RbV3O8 [P21/m] / r2SCAN / unit cell volume 332.4 Å³ / number of atoms in the cell 24
AcAuZn [P6_3/mmc, No. 194] / r2SCAN / unit cell volume 152.7 Å³ / number of atoms in the cell 6 / volume per atom 25.45 Å³